Computed values

| Crystal | Space group | Method | Result |
|---|---|---|---|
| hexagonal In7Ag | P-6m2, No. 187 | r²SCAN | unit cell volume 201.1 Å³; number of formula units Z 1 |
| tetragonal VPdGa2 | P4/mmm, No. 123 | r²SCAN | unit cell volume (4 atoms) 57.52 Å³ |